DFT results

formula	space group	system	theory	cost of the cheapest exchange of two atoms by a learned potential, in cells that it relaxed and DFT didn't [eV]	height of the lowest other order in the smallest cells, or in any if it lies clearly below the crystal, by a learned potential, in cells that it relaxed and DFT didn't [meV per atom]
NaTa<sub>3</sub>Ir<sub>3</sub>CuSnGeSb<sub>2</sub>	No. 160	pair: Ge Sn	a learned potential	-0.05	-5